Calculations on rock-salt BaTe (space group Fm-3m) (temperature: 300, mass of: Te, mass: 55.0) with Boltzmann equation in r2SCAN, with Te's mass set to 55 yield a relative coherence contribution to the lattice thermal conductivity at room temperature (BTE, r2SCAN, one element's mass changed) of 0.54 %, a r2SCAN BTE 4ph share of heat-carrying phonon scattering at room temperature with mass substitution on one element of 12.4 %, a phonon MFP at 50% κ_L accumulation at room temperature from the r2SCAN BTE with the atomic mass of one element modified of 36.9 nm, a lattice thermal conductivity along the a axis at room temperature from the Boltzmann transport equation in r2SCAN with the atomic mass of one element changed of 6.17 W/mK, a κ_l,b (300 K, BTE, r2SCAN, mass substitution on one element) of 6.17 W/mK and a lattice thermal conductivity along the c axis at room temperature (BTE, r2SCAN, one element's mass modified) of 6.17 W/mK.
With Boltzmann equation in r2SCAN+rVV10, with Li's mass set to 23, we obtain for LiTmMgS3 (space group Imm2) (temperature: 300, mass of: Li, mass: 23.0) a relative coherence contribution to the lattice thermal conductivity at room temperature (BTE, r2SCAN, one element's mass changed) of 7.40 %, a r2SCAN BTE 4ph share of heat-carrying phonon scattering at room temperature with mass substitution on one element of 15.7 %, a phonon MFP at 50% κ_L accumulation at room temperature from the r2SCAN BTE with the atomic mass of one element modified of 24.9 nm, a lattice thermal conductivity along the a axis at room temperature from the Boltzmann transport equation in r2SCAN with the atomic mass of one element changed of 3.54 W/mK, a κ_l,b (300 K, BTE, r2SCAN, mass substitution on one element) of 3.49 W/mK and a lattice thermal conductivity along the c axis at room temperature (BTE, r2SCAN, one element's mass modified) of 1.95 W/mK.